monoclinic Y4GaSe2S (space group No. 10) by DFT (r2SCAN) => abs. cross section per particle volume (small sphere in water, 400–700 nm) 24 μm²/μm³, abs. cross section per particle volume (small sphere in water, 700–1350 nm) 11 μm²/μm³
hexagonal Nb6CoAl2 (space group No. 189) by DFT (r2SCAN) => shear modulus G 76.9 GPa, Young's modulus of elasticity 202 GPa, Poisson's ratio 0.31, mass per unit volume 7.33 g cm⁻³, bulk modulus 177 GPa, AU 0.16
triclinic manganese sulphate (space group No. 2) by r²SCAN+U => electron effective mass 1.30 m_0
Er(0001)/Ca4P2O(001) interface by r²SCAN+rVV10 (remark: this method failed a lab check: work of separation) => work of separation per unit area 1.12 J m-2
hexagonal yttrium scandate (space group No. 185), T = 600 K by DFT (r2SCAN) => lattice thermal conductivity (kL) 5.8 W/(m K), kL (no isotope scattering) 5.8 W/(m K), κ_lat (grain size 100 nm) 4.2 W/(m K), lattice thermal diffusivity αL 2.0 mm²/s, volumetric heat capacity at constant volume 2.90 MJ/(m³ K), heat-capacity-weighted anharmonic linewidth-to-frequency ratio in percent 3.8
orthorhombic hafnium titanate (space group No. 18) by r²SCAN+rVV10 => mass per unit volume 7.20 g cm⁻³, energy above the lowest-energy combination of other phases 45 meV/atom, cohesive energy per atom 7.41 eV atom⁻¹; vs experiment: HfTiO4 (Pbcn): density 7.21 g/cm³
tetragonal Cu2YGaSe4 (space group No. 121) by DFT (PBEsol) (remark: without LO-TO splitting) => highest Γ-point phonon frequency 247 1/cm
tetragonal LaYPt (space group No. 129) by DFT (r2SCAN) => reflectivity at 450 nm 41 %, reflectivity at 550 nm 55 %, reflectivity at 633 nm 57 %, reflectivity at 650 nm 57 %
6H-silicon carbide (space group No. 186), Vac_Si defect, 2b position, fractional coordinates 1/3, 2/3, 0.17 by hybrid DFT (HSE06) => zero-phonon line for electron capture in charge state +2 1.49 eV, relaxation energy E_rel (electron capture, initial charge +2) 0.33 eV, average phonon energy for electron capture in charge state +2 95 meV, lower bound on the Huang–Rhys factor S for electron capture in charge state +2 3.5, classical electron capture barrier for charge state +2 0.99 eV, PL band maximum ħω_max for radiative capture of a CBM electron in charge state +2 1.15 eV
NaCa2Si3O8(OH) (space group P-1), F on O's site, site 2i at 0.37 0.71 0.35 by hybrid DFT (HSE06) => trap level Et − Ev (+1/-1) 5.35 eV, trap depth Ec − Et (+1/-1) 1.41 eV
AgVP2Se6 (space group P1) by r²SCAN+rVV10 => electron effective mass 8.60 m_0
monoclinic LaIr2Al3 (space group No. 12) by DFT (r2SCAN) => density of states at the Fermi level 0.47 per eV per atom
tetragonal In2TeS2 (space group No. 109), (1 1 0)-oriented surface, outermost layer In, subsurface half a plane of S and Te, from the bulk band edges by r²SCAN+rVV10 => surface ionization potential 5.80 eV
tetragonal Y4Si2O7S3 (space group No. 141), mobile holes (h⁺) by hybrid DFT (HSE06) => Seebeck coefficient α for a doping density of 1e+18/cm³ at 900 K 719 μV K⁻¹, Seebeck coefficient α for a doping density of 1e+19/cm³ at 900 K 521 μV K⁻¹, Seebeck coefficient α for a doping density of 1e+20/cm³ at 900 K 324 μV K⁻¹
Na2S2O6·2H2O (space group Pnma), (010) surface, ending in H over H (out of NaH), O, Na (out of NaH) and 2 O, from the bulk band edges by DFT (r2SCAN) => surface ionization potential 5.67 eV
hexagonal MgNiAl9 (space group No. 194) by DFT (r2SCAN) => C11 115 GPa, C12 65.7 GPa, C13 52.2 GPa, C33 154 GPa, C44 45.4 GPa